- SbAgSn2Al2 in P-6m2: PBE+D3 conventional cell volume (Z = 1) 136.0 Å³
- Cs2Zn2Te5 in C2/m, no. 12: r2SCAN+rVV10 conventional cell volume 643.5 Å³, number of atoms in the cell 18
- Fe8Rh3Pd2Ni3 in Amm2, no. 38: MACE-MPA-0 (machine-learned potential) conventional cell volume (Z = 2) 414.9 Å³
- Ba3Sc2S6 in I4/mmm, no. 139: r2SCAN-L conventional cell volume 603.3 Å³, number of formula units Z 2, volume per atom 27.42 Å³